Computed values

formula, symmetry, case, method, result
Ca2Fe(BO3)2, P-1, -, r²SCAN+U, shear modulus μ 38.3 GPa; Young's modulus 103 GPa; Poisson's ratio 0.35; density 3.61 g/cm³; K 109 GPa; universal anisotropy 3.1
Zr3AlC, Pm-3m, -, WC, density of electronic states g(E) within roughly 0.2 eV on either side of the Fermi level 0.460 states/eV per atom
BaCu5In, I-4m2, -, r2SCAN, small-sphere absorption in water over the 400–700 nm range 21 μm²/μm³; small-sphere absorption in water over the 700–1350 nm range 4.4 μm²/μm³
Hf2N (100) surface, Pnnm, "top layer half a layer of N, then Hf", r2SCAN, work function 4.7 eV
HfCoGa, P-62m, -, r2SCAN, enthalpy of formation -0.5 eV per atom
Sm3Au3Bi4, I-43d, "point defect Sn_{Bi}, in the growth that favours it most", r²SCAN+rVV10 with HSE06 band edges, formation energy with the Fermi level at midgap 0.20 eV
Nb(110)/V-terminated A15-type V3Si(001) stack, -, -, r²SCAN+rVV10, reversible work per unit area to separate the interface into two free surfaces 4.40 J/m2; W_ad (capped at 2γ_metal) 4.40 J/m2; θ_c 39 °; interlayer distance at the interface 1.53 angstrom
Hf3Rh6Zn2Ga, Immm, at 10 GPa, PET-OMAD-S (machine-learned potential), atomic volume 14 Å³ per atom
Ba2SrPt, Cmcm, -, r²SCAN+rVV10, computed E_gap 0.0 eV
ordered PtSe1.5Te0.5, Pm, "point defect Sb_{Te}, 1 in 4", BEEF-vdW, density of electronic states g(E) within roughly 0.4 eV on either side of the Fermi level 0.285 states/eV per atom
CsGdCdSe3, Cmcm, -, rVV10, μ_spin(Gd) 6.88 μ_B
ScRh3Ga2, P-3m1, -, r2SCAN, D(E_F) 0.24 per eV per atom
Sc8C3O, R-3m, -, r2SCAN, worst-axis ρ_0λ 73.1 ×10⁻¹⁶ Ω m²
K2Co(H2P2O7)2·2H2O, P-1, -, r²SCAN+U, Co atomic magnetic moment μ(Co) 2.66 μ_B
Hf3Zr2VN6, P3m1, +1% biaxial strain in the (0001) plane, HLE17, density of electronic states g(E) within roughly 0.4 eV on either side of the Fermi level 0.489 states/eV per atom
LaPTe, P21/m, -, r²SCAN+rVV10, CIE 1976 lightness 66; colour parameter a* -1; b* coordinate in CIELAB colour space -2; CIELAB chroma C* 2